Task: estimate the DFT (r2SCAN) result for Li2Co2Rh2Ga5 (Pmmn).
Answer: unit cell volume (44 atoms) 572.4 Å³

Task: estimate the DFT-PBE result for ZnTe (F-43m).
Answer: unit cell volume (Z = 4) 236.0 Å³